{"compound": "Zr-Rh-Pt-Pd compound ZrRhPtPd", "space_group": "Pmmm", "method": "MACE-MPA-0 (machine-learned potential)", "cell volume V [Å³]": 65.06, "number of atoms in the cell": 4, "volume per atom [Å³]": 16.26}
{"compound": "TaNbCS", "space_group": "Imm2", "method": "PBEsol", "cell volume V [Å³]": 105.2, "number of formula units Z": 2}
{"compound": "aluminium niobate (AlNbO4)", "space_group": "P2_1/c", "method": "AM05", "cell volume V [Å³]": 126.3, "number of formula units Z": 2}
{"compound": "NiSO4", "space_group": "Cmcm", "method": "r2SCAN", "cell volume V (Z = 4) [Å³]": 254.9, "volume per atom [Å³]": 10.62}
{"compound": "MgZn3O4 (magnesium zinc oxide)", "space_group": "Pm", "method": "r2SCAN", "cell volume V [Å³]": 189.4, "number of formula units Z": 2, "volume per atom [Å³]": 11.84}
{"compound": "Na2TlPO4", "space_group": "I-42m", "method": "HSEsol", "cell volume V (16 atoms) [Å³]": 227.7}
{"compound": "CrFeSe2F2", "space_group": "Pm", "method": "rev-vdW-DF2", "cell volume V (6 atoms) [Å³]": 99.32, "volume per atom [Å³]": 16.55}
{"compound": "In2TeS", "space_group": "Ima2", "method": "LDA", "cell volume V [Å³]": 435.1, "number of formula units Z": 4, "volume per atom [Å³]": 27.19}
{"compound": "Mn-Rh-Zn compound MnRhZn6", "space_group": "P-6m2", "method": "r2SCAN", "cell volume V [Å³]": 109.2, "number of atoms in the cell": 8, "volume per atom [Å³]": 13.65}
{"compound": "hexagonal lanthanum(III) oxide", "method": "PBEsol+D3(BJ)", "cell volume V (Z = 1) [Å³]": 78.06}
{"compound": "Li7Sb (lithium antimonide)", "space_group": "P-6m2", "method": "LDA", "cell volume V [Å³]": 141.6, "number of formula units Z": 1}
{"compound": "In2Ga2AsSb3", "space_group": "R3m", "method": "PBE", "cell volume V (hexagonal axes) [Å³]": 756.9, "number of atoms in the cell": 24}